Simulation summary

compound; space group; case; method; thermoelectric power at 600 K and a carrier density of 1e+18 cm⁻³ [uV/K]; thermoelectric power at 600 K and a carrier density of 1e+19 cm⁻³ [uV/K]; thermoelectric power at 600 K and a carrier density of 1e+20 cm⁻³ [uV/K]; thermoelectric power at 600 K and a carrier density of 1e+21 cm⁻³ [uV/K]
IrTaSi; Pnma, #62; free holes; HSE06 + SOC; -6; -6; -5; 1